DFT results

According to WC, P substituting for C in a sheet of C (1 in 32) has a calculated energy gap between occupied and unoccupied states of 0.115 eV.
According to LDA, SiGe3 (No. 156) (at a (0001) biaxial strain of -0.75%) has a calculated energy gap between occupied and unoccupied states of 0.195 eV.
According to LDA, cadmium on the indium site in InAs (No. 119) (-1.5% equibiaxial strain parallel to (001), Cd doping level 12.5%) has a calculated energy gap between occupied and unoccupied states of 0.000 eV.
At the r2SCAN+rVV10 level, bromine on the selenium site in Mo2S2SeTe (No. 156) (1 out of 4) shows a calculated energy gap between occupied and unoccupied states of 0.000 eV.
Experiment gives FeF3 (R-3c) an ordered moment of 4.45 μB (rhombohedral, for Fe, neutron diffraction). At the HSE03 level, rhombohedral FeF3 (remark: not the ground state; doubtful) shows a calculated energy gap between occupied and unoccupied states of 3.559 eV and a maximum local spin moment of 4.401 μB.
According to PBEsol, a neutral germanium vacancy defect in GeSi2 (No. 44) (supercell of 30 atoms) has a calculated energy gap between occupied and unoccupied states of 0.000 eV.
At the PBEsol level, a neutral tellurium vacancy defect in Sn2S3Te (No. 166) (supercell of 24 atoms) shows a calculated energy gap between occupied and unoccupied states of 0.126 eV.
At the LDA level, gallium on the silicon site (site 3 of 4) in SnSi7 (No. 115) (dopant: Ga, 14.3%) shows a calculated energy gap between occupied and unoccupied states of 0.000 eV.